Calculated properties

UY6O12 (R-3, No. 148) (at a temperature of 300 K) was studied in r2SCAN, where its force from third-order IFCs as % of that from second-order IFCs at classical thermal displacements equals 14, its four-phonon scattering as a percentage of all scattering of heat-carrying phonons equals 12 and its tunnelling contribution as a percentage of thermal conductivity equals 10.

Within r²SCAN+rVV10 shifted to the HSE06 gap, BiLa3S6 (Cmc21, No. 36) is found to have a calculated offset of the absorption onset above the band gap of 0.33 eV, a direct absorption onset at α = 10 μm⁻¹ of 2.74 eV, a direct-transition absorption coefficient α(589 nm) of 0.00 per μm and an ideal solar cell efficiency for a 0.5 μm thick absorber with direct absorption only of 9.7 %.